With rVV10, we obtain for cubic MnFe4Ge3 [Im-3m, #229] (remark: another spin order may be lower) a total spin moment of 3.00 μB/formula unit.